{"formula": "Nb2Ta2S3Te3Se2", "sg": "P3m1", "xc": "rVV10", "calculated Eg [eV]": 0.0}